Calculated properties

compound  space group  functional  remark  result
MgHgPb  F-43m  DFT (r2SCAN)  -  total spin moment per formula unit 0.00 μB
LiAl₃As₂S₂  Pmc2₁  r2SCAN+rVV10  -  net magnetic moment 0.00 μB per formula unit
In₈As₂Se₉  P3  r2SCAN+rVV10  -  total magnetic moment per formula unit 0.00 μB
NaScS₂  R3m  r2SCAN+rVV10  -  magnetic moment 0.00 μB/formula unit
LiCr2S4  Fd-3m  DFT (r2SCAN)  -  total magnetic moment 5.00 μB/formula unit
Th₂S₃  Pnma  BLYP  -  magnetic moment 0.00 μB/formula unit
perovskite LuGaO₃  Pnma  DFT-PBE  -  total spin moment 0.00 μB per formula unit
RuSbO₄  I4₁md  DFT (r2SCAN)  -  total magnetization 0.00 μB per formula unit
Ag₂InAlSe₄  I-4  HSEsol  -  magnetic moment per formula unit 0.00 μB
CaCr₂Ga₉  P6/mmm  DFT-PBE  -  magnetic moment 0.00 μB/formula unit
RhTaO₄  Pna2₁  DFT (r2SCAN)  -  magnetic moment 0.00 μB/formula unit
HfZrVTiO₈  Pm  DFT-PBE  another spin order may be lower  total spin moment per formula unit 1.00 μB
Fe2OS  C2/m  DFT-PBE  -  net moment 0.00 μB/formula unit
KCu₄Sb₂  R-3m  DFT (r2SCAN)  -  total spin moment 0.00 μB/formula unit
Pd2PtBi  Pmma  DFT (r2SCAN)  -  magnetic moment 0.00 μB per formula unit
gamma-GaSe  R3m  r2SCAN+rVV10  -  magnetic moment 0.00 μB per formula unit
MnZn₃N  P4/mmm  DFT-PBEsol  another spin order may be lower  total magnetization per formula unit 2.84 Bohr magnetons
UO₃  Cmcm  r2SCAN+rVV10  -  total magnetization per formula unit 0.00 Bohr magnetons
SnP₂Se₆  R3  optB86b-vdW  -  total spin moment per formula unit 0.00 μB
Ca₄P₂O  I4/mmm  DFT (r2SCAN)  -  magnetic moment per formula unit 0.00 μB
Lu₃BiMo₂O₁₂  P2/c  r2SCAN+U  -  total magnetic moment 0.00 μB/formula unit
Na₆Zn₃Si₃Se₈S₄  I-42m  r2SCAN+rVV10  -  total spin moment 0.00 μB per formula unit
LiScS₂  R-3m  r2SCAN+rVV10  -  magnetic moment per formula unit 0.00 μB
TaCo₃B₂  P6/mmm  DFT (r2SCAN)  -  magnetic moment per formula unit 0.00 μB